Compound, Symmetry, Functional, cv at 298 K [J g⁻¹ K⁻¹]
sodium zinc tin sulfide Na2ZnSn2S6, Fdd2, r²SCAN+rVV10, 0.464
C2H8Br3CuNO, P-1, r²SCAN+rVV10, 0.524
delafossite silver aluminum oxide, R-3m, r2SCAN, 0.436
C14H14CoN2O8, P-1, r²SCAN+rVV10, 0.986
Si2BP, I-42d, r2SCAN, 0.712
ullmannite-type BiIrSe, -, r2SCAN, 0.149
Ruddlesden-Popper Ba2SnO4, I4/mmm, r2SCAN, 0.324
HfZrO4 (hafnium zirconate), P-4m2, r2SCAN, 0.339